formula  case  functional  calculated energy gap [eV]  measured
anticotunnite magnesium silicide  +1.6% uniaxial strain along [001]  HSEsol  0.00  unstrained Mg2Si (cubic, Fm-3m): band gap = 0.77 eV